Simulation summary

Within r2SCAN meta-GGA, ErRu2Ge2 in I4/mmm, no. 139 is found to have a mean phonon frequency (Er) of 75 cm-1, a mean phonon frequency (Ru) of 186 cm-1 and a mean phonon frequency (Ge) of 212 cm-1. LaBi2O4Br in P4/mmm, no. 123 was studied in r2SCAN meta-GGA, where its energy above hull equals 0.0 meV/atom, its cohesive energy equals 4.77 eV/atom, its density equals 7.83 g/cm³ and its formation energy with spin-orbit coupling equals -2.012 eV/atom. YFeGa5 in P4/mmm, no. 123 was studied in r2SCAN meta-GGA, where its elastic constant (C11) equals 170 GPa, its elastic constant (C12) equals 24.1 GPa, its elastic constant (C13) equals 52.2 GPa, its elastic constant (C33) equals 162 GPa, its elastic constant (C44) equals 58.9 GPa and its elastic constant (C66) equals 46.7 GPa. Within r2SCAN + spin-orbit coupling, holes in La2Ti2O7 in Cmc21 is found to have a highest power factor over relaxation time (300 K) of 9.1 ×10¹⁰ W/(m K² s), a highest power factor over relaxation time (600 K) of 14 ×10¹⁰ W/(m K² s) and a highest power factor over relaxation time (900 K) of 17 ×10¹⁰ W/(m K² s).